Simulation summary

r2SCAN+rVV10 with independent particles and HSE06's gap, at long wavelengths gives AlAsSZn in R3m (gap: HSE06, wavelength: 589, thickness: 500) an index of refraction n(λ → ∞) at the independent-particle level of 2.559 and an independent-particle birefringence Δn in the long-wavelength limit of 0.005.
DFT-HSE06 predicts that Fe3GaO6 in Pna21 has a calculated E<sub>g</sub> (direct) of 3.43 eV.
DFT-r2SCAN predicts that sodium hydrazinidoborane in P2<sub>1</sub>/c has a phonon contribution to the Helmholtz free energy (T = 50 K) of 209 meV/atom, a phonon contribution to the Helmholtz free energy (T = 100 K) of 208 meV/atom, a phonon contribution to the Helmholtz free energy (T = 200 K) of 202 meV/atom, a phonon contribution to the Helmholtz free energy (T = 298 K) of 192 meV/atom, a phonon contribution to the Helmholtz free energy (T = 600 K) of 141 meV/atom and a phonon contribution to the Helmholtz free energy (T = 1000 K) of 37 meV/atom.
DFT-r2SCAN predicts that GeLa<sub>2</sub>Pt<sub>4</sub>Si<sub>3</sub> in P-4m2 (remark: metallic, and in good metals electrons carry most of the heat) has a B/G ratio of 2.78, a longitudinal acoustic velocity of 4.52 km s⁻¹, a v<sub>t</sub> of 2.23 km s⁻¹, an average elastic wave velocity v<sub>m</sub> of 2.50 km s⁻¹, a Debye temperature of 281 K and a κ<sub>ph</sub>,min of 0.71 W/m-K.
DFT-PBEsol predicts that Cr2GaN in R-3m has a net magnetization of 0.17 Bohr magnetons per atom.
DFT-HSE06 predicts that langasite in P3 has a calculated electronic band gap of 5.54 eV.
DFT-HSE06 gives Bi3RuO7 in P-1 a net magnetization of 0.00 Bohr magnetons per atom.
r2SCAN+rVV10 predicts that AsBaCdF in P4/nmm has a net magnetization of 0.00 Bohr magnetons per atom.
r2SCAN+rVV10 with HSE06 band edges gives Pnma GeSe (100)/I-42d AgAlSe<sub>2</sub> (103) a valence band offset E<sub>v</sub>(GeSe) − E<sub>v</sub>(AgAlSe<sub>2</sub>) of 0.95 eV and a conduction band offset E<sub>c</sub>(GeSe) − E<sub>c</sub>(AgAlSe<sub>2</sub>) of -0.03 eV.
DFT-PBEsol predicts that strontium zinc oxide in P4/mmm has an incompressibility of 109 GPa.
r2SCAN+U+rVV10 gives Cl<sub>2</sub>CrO<sub>2</sub>V in Pmm2 an electron effective mass along b of 3.5 m_0, an electron effective mass along a of 3.6 m_0 and an electron mass parallel to the c-axis of 32 m_0.
DFT-r2SCAN gives La3Pt2Ag2Ge4 in Immm a shear modulus μ of 37.1 GPa, a modulus of elasticity in tension of 98.7 GPa, a Poisson ratio of 0.33, a density of 8.96 g/cm3, a K of 95.0 GPa and a Ranganathan–Ostoja-Starzewski anisotropy index of 0.14.
HSE06 + spin-orbit coupling gives positive charge carriers (holes) in CdMg<sub>2</sub>O<sub>3</sub> in P-3m1 a (PF/τ)_max (300 K) of 65 ×10¹⁰ W/(m K² s), a (PF/τ)_max (600 K) of 100 ×10¹⁰ W/(m K² s) and a (PF/τ)_max (900 K) of 120 ×10¹⁰ W/(m K² s).
GW (G0W0@r2SCAN) gives Ba<sub>3</sub>O<sub>26</sub>Si<sub>4</sub>Ta<sub>6</sub> in P-62m a calculated electronic band gap of 5.20 eV.
MACE-MPA-0 (machine-learned potential) predicts that Cd<sub>4</sub>SnTe<sub>5</sub> in I4/mmm has a lowest optical phonon frequency at Γ (imaginary shown as negative) of 23.43 cm-1.
r2SCAN + spin-orbit coupling predicts that free carriers (electrons) in strontium peroxide in C2/c has an absolute Seebeck coefficient S(T = 300 K) at doping level N = 1e+18 cm⁻³ of -581 uV/K, an absolute Seebeck coefficient S(T = 300 K) at doping level N = 1e+19 cm⁻³ of -383 uV/K, an absolute Seebeck coefficient S(T = 300 K) at doping level N = 1e+20 cm⁻³ of -190 uV/K and an absolute Seebeck coefficient S(T = 300 K) at doping level N = 1e+21 cm⁻³ of -53 uV/K.